triclinic PrMnGeO5 (P-1)
functional: r2SCAN+U
vibrational entropy S_vib at T = 50 K: 8.8 J/(mol K)
vibrational entropy S_vib at T = 100 K: 36.8 J/(mol K)
vibrational entropy S_vib at T = 200 K: 100.0 J/(mol K)
vibrational entropy S_vib at T = 298 K: 154.4 J/(mol K)
vibrational entropy S_vib at T = 600 K: 272.8 J/(mol K)
vibrational entropy S_vib at T = 1000 K: 369.6 J/(mol K)

tetragonal Zr2CoNi3Si4 (P-4m2)
functional: r²SCAN
hull distance: 6 meV atom⁻¹
cohesive energy: 5.69 eV atom⁻¹
electronic density of states at the Fermi level N(EF): 0.30 per eV per atom
γ_band: 7.0 mJ/(mol K²)
ρ: 6.52 g/cm^3

monoclinic TiAl2 (P2/m)
functional: PBEsol+DMFT
Sommerfeld parameter γ: 4.881 mJ/(mol K²)

Sc3CrB7 (Cmcm)
functional: r²SCAN
hull distance: 4 meV atom⁻¹
cohesive energy: 6.17 eV atom⁻¹
electronic density of states at the Fermi level N(EF): 0.19 per eV per atom
γ_band: 4.8 mJ/(mol K²)
ρ: 3.97 g/cm^3

orthorhombic LaAm3N4 (Cmmm)
functional: r²SCAN
hull distance: 25 meV atom⁻¹
cohesive energy: 5.08 eV atom⁻¹
electronic density of states at the Fermi level N(EF): 0.58 per eV per atom
γ_band: 10.96 mJ/(mol K²)
ρ: 11.78 g/cm^3
DFT+SOC formation energy: -1.413 eV atom⁻¹

tetragonal MgHf2Co3 (P4/mmm)
functional: r²SCAN
hull distance: 52 meV atom⁻¹
cohesive energy: 5.00 eV atom⁻¹
electronic density of states at the Fermi level N(EF): 0.50 per eV per atom
γ_band: 7.02 mJ/(mol K²)
ρ: 10.03 g/cm^3
DFT+SOC formation energy: -0.242 eV atom⁻¹

rhombohedral Bi3In3Se8 (R-3m)
functional: r2SCAN+rVV10
vibrational entropy S_vib at T = 50 K: 146 J/(mol K)
vibrational entropy S_vib at T = 100 K: 312 J/(mol K)
vibrational entropy S_vib at T = 200 K: 529 J/(mol K)
vibrational entropy S_vib at T = 298 K: 664 J/(mol K)
vibrational entropy S_vib at T = 600 K: 906 J/(mol K)
vibrational entropy S_vib at T = 1000 K: 1084 J/(mol K)

tetragonal CrNiRh2 (I4/mmm)
functional: r²SCAN
hull distance: 59 meV atom⁻¹
cohesive energy: 4.81 eV atom⁻¹
electronic density of states at the Fermi level N(EF): 1.06 per eV per atom
γ_band: 10.04 mJ/(mol K²)
ρ: 10.24 g/cm^3

inverse spinel MgGa2O4 (P4122)
functional: r²SCAN
constant-volume heat capacity at 50 K: 9.1 J/(mol K)
constant-volume heat capacity at 100 K: 37.8 J/(mol K)
constant-volume heat capacity at 200 K: 94.5 J/(mol K)
constant-volume heat capacity at 298 K: 126.7 J/(mol K)
constant-volume heat capacity at 600 K: 159.6 J/(mol K)
constant-volume heat capacity at 1000 K: 168.7 J/(mol K)

rhombohedral Y3Ni8Ir (R-3m)
functional: r²SCAN
hull distance: 0.0 meV atom⁻¹
cohesive energy: 5.15 eV atom⁻¹
electronic density of states at the Fermi level N(EF): 0.75 per eV per atom
γ_band: 21.2 mJ/(mol K²)
ρ: 8.86 g/cm^3
DFT+SOC formation energy: -0.422 eV atom⁻¹

tetragonal ordered BeSn0.0625Ge0.9375As2 (P-4)
functional: r2SCAN, harmonic, at constant volume
harmonic heat capacity CV at 298 K (r2SCAN): 85.2 J/(mol K)

amorphous zirconium aluminum oxide (Al/(Zr+Al) = 0.33)
functional: r2SCAN+rVV10
remark: a learned potential made the glass
vibrational entropy S_vib at 300 K: 2.04 k_B per atom
ZPVE: 75.0 meV atom⁻¹

orthorhombic MnRhSi (Pnma)
functional: r²SCAN
hull distance: 0.0 meV atom⁻¹
cohesive energy: 5.17 eV atom⁻¹
electronic density of states at the Fermi level N(EF): 0.26 per eV per atom
γ_band: 1.86 mJ/(mol K²)
ρ: 7.40 g/cm^3

HfTiMoPd (P4mm)
functional: PBEsol+DMFT
Sommerfeld parameter γ: 7.104 mJ/(mol K²)

hexagonal BaZnSn (P-6m2)
functional: r²SCAN
hull distance: 13 meV atom⁻¹
cohesive energy: 2.88 eV atom⁻¹
electronic density of states at the Fermi level N(EF): 0.29 per eV per atom
γ_band: 2.07 mJ/(mol K²)
ρ: 5.61 g/cm^3
DFT+SOC formation energy: -0.625 eV atom⁻¹

HgZn3O4 (Pmn21)
functional: r²SCAN
volume V at T = 300 K: 13.14 A^3/atom
density ρ at T = 300 K: 7.28 g/cm^3
static bulk modulus B0: 134 GPa
bulk modulus B at 0 K: 131 GPa
bulk modulus B at 300 K: 130 GPa
heat capacity Cp at 300 K: 165.6 J/(mol K)